Computed values

| crystal | symmetry | case | method | remark | result |
|---|---|---|---|---|---|
| Sb (0001) on top of wolframite-type ZnWO4 (010) | - | - | r2SCAN+rVV10 | - | interfacial spacing d 2.66 Å |
| Ca6Se5 | C2/m | - | r2SCAN+rVV10 | - | rms vibrational amplitude of Ca in the a direction at 298 K 0.102 Å; rms displacement of Ca along the b axis at 298 K 0.102 Å; root-mean-square displacement of calcium along the c axis at 298 K 0.102 Å; rms vibrational amplitude of Se in the a direction at 298 K 0.094 Å; rms displacement of Se along the b axis at 298 K 0.093 Å; root-mean-square displacement of selenium along the c axis at 298 K 0.094 Å |
| SrPuRuO6 | P-31c | - | r2SCAN | - | nearest-neighbour Ru–O distance 1.96 Å; nearest-neighbour Pu–O distance 2.13 Å; nearest-neighbour Sr–O distance 2.54 Å |
| BaSi6N8 | Imm2 | - | r2SCAN | - | V/N 12.0 A^3/atom |
| CuC4N10H10Cl2 | P-1 | - | r2SCAN+rVV10 | - | bulk modulus K 21 GPa |
| Tl3Pb2NpSe6 | C2/m | - | r2SCAN+rVV10 | - | electron effective mass for density of states calculations 2.4 m₀; NC (300 K) 9.5e+19 cm^-3; ΔE to next CB (same spin) 0.06 eV; effective mass of holes 1.5 m₀; effective hole mass for density of states calculations 3.4 m₀; NV (300 K) 1.6e+20 cm^-3 |
| barium tin oxide Ba3Sn2O7 | I4/mmm | La replacing Ba, 4e (0, 0, 0.19) | r2SCAN with HSE06 band edges | further charges may be stable | ε(+1/0) − Ev 3.52 eV; Ec − ε(+1/0) 0.02 eV |
| intermetallic Y5IrPd4 | P4/mmm | - | r2SCAN | - | volume-specific absorption cross-section σ_abs/V of a small sphere in H₂O (400–700 nm) 30 μm²/μm³; volume-specific absorption cross-section σ_abs/V of a small sphere in H₂O (700–1350 nm) 7.4 μm²/μm³ |
| YIrSi3 | I4mm | (100) surface, ending in YIrSi3 over YIrSi3 | r2SCAN | - | scalar surface stress ½ Tr f (positive if tensile) 2.7 N/m |
| KCuO2 (110) (Cmcm) with a ZnO (10-10) (P6_3mc) overlayer | - | - | r2SCAN+rVV10 with HSE06 band edges | - | valence band step from KCuO2 to ZnO 1.17 eV; conduction band step from KCuO2 to ZnO 0.753 eV |
| indium tin sulfide In2SnS | I-42d | - | r2SCAN+SOC | The undoped crystal's own electrons and holes change the coefficient by 10 μV/K or more up to 10¹⁹ per cm³ at 300 K, up to 10²⁰ at 600 K and up to 10²⁰ at 900 K, and the second set's often at heavier doping and lower temperature too. Those values, of which some even have their sign reversed, hang on the gap, and on giving electrons and holes the same relaxation time. r2SCAN can close a real gap. HSE06 gives these bands a gap of 0.25 eV | equilibrium electron-hole pair density of the undoped crystal at 300 K 8.6e+17 cm^-3; equilibrium electron-hole pair density of the undoped crystal at 600 K 4e+18 cm^-3; equilibrium electron-hole pair density of the undoped crystal at 900 K 1e+19 cm^-3 |
| scandium gallium aluminum nitride ScGaAl2N4 | Pmm2 | - | BLYP | doubtful: it includes the strain energy of another functional's geometry | formation energy from the elements -1.23 eV per atom |
| Y3Ni4B4C3 | I4/mmm | - | r2SCAN | - | mean on-site interatomic force constant (IFC) for Y 172 N/m; mean on-site interatomic force constant (IFC) for Ni 184 N/m; mean on-site interatomic force constant (IFC) for B 224 N/m; mean on-site interatomic force constant (IFC) for C 282 N/m |
| W2N | P63/mmc | - | r2SCAN | - | reflectance at a wavelength of 450 nm 41 %; reflectance at a wavelength of 550 nm 46 %; reflectance at a wavelength of 633 nm 49 %; reflectance at a wavelength of 650 nm 50 % |
| intermetallic MoAl5 | C2/c | Co replacing Al (next to 9 Al and 3 Mo), 1-in-30 replacement | r2SCAN | - | near-Fermi-level density of states (DOS, window half-width ≈ 0.4 eV) 0.231 states/eV per atom; spin polarisation in the vicinity of the Fermi level -13.16 %; net μ_spin per cell 1.478 μB; maximum site-projected spin moment 1.336 μB |
| Ca(BF4)2 (calcium tetrafluoroborate) | C2/m | - | HSE06 | - | calculated lowest direct bandgap 10.97 eV; calculated fundamental gap including spin–orbit effects 10.93 eV |
| intermetallic LaYPd4Al2 | P-6m2 | neutral Pd monovacancy (10-fold site), 32-site supercell, all Δμ = 0 relative to the elemental phases | r2SCAN | - | formation energy E_f 1.81 eV |
| intermetallic Y5Cu4Al | P4/mmm | - | r2SCAN | metallic, and in good metals electrons carry most of the heat | B/G 1.96; longitudinal wave speed cL 4.64 km s⁻¹; shear sound velocity 2.56 km s⁻¹; average elastic wave velocity vm 2.85 km s⁻¹; Debye temperature 306 K; minimum phonon thermal conductivity 0.70 W/m·K |
| CuAu3 (100) (Pm-3m)/LaYO3 (100) (Pnma) junction | - | - | r2SCAN+rVV10 | - | minimum interfacial distance 1.99 Å; interface dipole potential 1.68 eV |
| nickel platinum antimonide NiPtSb2 | P-3m1 | - | PBEsol | - | V/N 18.7 A^3/atom |
| intermetallic BaPdCdGa | R3m | - | HSE06 | - | softest optical mode frequency at q = 0 (negative if unstable) 60.11 cm-1 |
| Hg2Cl3I | Pmm2 | - | PBEsol+D3(BJ) | - | calculated bandgap 0.90 eV |
| Li2GeBr4 | Fdd2 | - | r2SCAN+rVV10 | - | number of electrons in occupied 4s states per Ge atom 1.9; occupied Ge 4s band center relative to the valence band maximum -6.26 eV; number of electrons in occupied 4p states per Ge atom 1.7; number of electrons in occupied 4p states per Br atom 5.5; occupied Br 4p band center relative to the valence band maximum -2.49 eV |
| GaBP2 | Cm | - | PBEsol | - | formation energy from the elements -0.30 eV per atom |